Simulation summary

Crystal; Space group; Functional; Result
Y3Fe5O12 (YIG); C2, #5; r2SCAN+U; "cell volume V 496.8 Å³; number of atoms in the cell 40; volume per atom 12.42 Å³"
zinc-blende cadmium sulfide; F-43m, #216; DFT-PBEsol; volume of the unit cell (8 atoms) 198.6 Å³
CoPt4; I4/m, #87; SevenNet-0 (machine-learned potential); cell volume (Z = 2) 149.9 Å³
YZrGa; I4/mmm; DFT-r2SCAN; "unit-cell volume 285.0 Å³; number of formula units Z 4; volume per atom 23.75 Å³"
CaLa3Pd2Si2; P1; DFT-PBEsol; cell volume (Z = 2) 395.4 Å³
GaAl5P5N; Cm, #8; PET-OMat-S (machine-learned potential); "unit-cell volume 452.7 Å³; number of atoms in the cell 24"
SnZn5S2Se4; C2/m, #12; PET-MAD-S 1.6 (machine-learned potential); "conventional cell volume 498.4 Å³; number of atoms in the cell 24"
sphalerite (zinc sulfide); -; DFT (LDA); "unit cell volume 149.3 Å³; number of formula units Z 4; volume per atom 18.66 Å³"